{"compound": "PdZn", "space_group": "Cmmm", "method": "r²SCAN", "calculated density [g/cm^3]": 10.20, "decomposition energy ΔE_d (compound minus competing phases) [meV atom⁻¹]": 40, "cohesive energy [eV/atom]": 3.34, "electronic DOS g(E_F) [per eV per atom]": 0.26}
{"compound": "AuBr2Ca6N3", "space_group": "P-3m1", "method": "r²SCAN", "Au 5d orbital occupancy per atom": 9.9, "DOS-weighted average of E − E_VBM over occupied Au 5d states [eV]": -3.22, "N 2p orbital occupancy per atom": 4.9, "DOS-weighted average of E − E_VBM over occupied N 2p states [eV]": -0.38, "Br 4p orbital occupancy per atom": 5.7, "DOS-weighted average of E − E_VBM over occupied Br 4p states [eV]": -3.90}
{"compound": "Ca3GdTe4", "space_group": "R-3m", "system": "temperature: 300", "method": "r²SCAN", "four-phonon scattering fraction for heat-carrying modes at room temperature from the Boltzmann transport equation with r2SCAN [%]": 11.9, "phonon mean-free-path at a normalised accumulated thermal conductivity of 0.5 at room temperature (Peierls–Boltzmann equation, r²SCAN) [nm]": 51.7}
{"compound": "V3(PO4)4", "space_group": "P21/c", "method": "r²SCAN+U", "elastic tensor component C11 [GPa]": 123, "elastic tensor component C12 [GPa]": 44.5, "elastic tensor component C13 [GPa]": 34.4, "elastic tensor component C22 [GPa]": 154, "elastic tensor component C23 [GPa]": 19.9, "elastic tensor component C33 [GPa]": 58.2}
{"compound": "BaAu2Si", "space_group": "Pm", "method": "r²SCAN", "absorption cross section per unit volume of a small sphere in water from 400 to 700 nm [μm²/μm³]": 17, "absorption cross section per unit volume of a small sphere in water from 700 to 1350 nm [μm²/μm³]": 4.9}
{"compound": "Ba2LiNpO6", "space_group": "C2/m", "method": "r²SCAN", "convex hull distance ΔE_hull [meV atom⁻¹]": 0.0, "cohesive energy [eV/atom]": 5.65, "calculated density [g/cm^3]": 6.94, "SOC-corrected formation energy [eV/atom]": -2.985}
{"compound": "As2InK2Li", "space_group": "Cmce", "system": "interstitial As (As_{i}), at the allowed chemical potentials that minimize its formation energy", "method": "r²SCAN+rVV10 with HSE06 band edges", "energy of defect formation with the Fermi level at the gap centre [eV]": 1.96}
{"compound": "AsLi3", "space_group": "P63/mmc", "method": "r²SCAN", "average QTAIM atomic volume of Li [Å3]": 3.9, "average QTAIM atomic volume of As [Å3]": 52.2}